Calculated properties

- BeRh2H2 (space group #123): PBEsol, harmonic PBEsol vibrational entropy S_vib at 298 K 84.0 J/(mol K), PBEsol-calculated frequency of the lowest-lying cell-doubling phonon (negative for an unstable mode) 31 1/cm, highest zone-centre vibrational frequency in PBEsol neglecting LO–TO splitting 1151 1/cm, average phonon frequency (PBEsol) 526 1/cm, PBEsol zero-point energy 97.8 meV per atom, top-to-bottom frequency ratio of the lowest-lying gap in the PBEsol phonon spectrum (1 when there is no gap) 1.61
- SnCs2I6 double perovskite: PBEsol, harmonic PBEsol vibrational entropy S_vib at 298 K 542.7 J/(mol K), PBEsol-calculated frequency of the lowest-lying cell-doubling phonon (negative for an unstable mode) 10 1/cm, highest zone-centre vibrational frequency in PBEsol neglecting LO–TO splitting 158 1/cm, average phonon frequency (PBEsol) 63 1/cm, PBEsol zero-point energy 11.7 meV per atom, top-to-bottom frequency ratio of the lowest-lying gap in the PBEsol phonon spectrum (1 when there is no gap) 1.19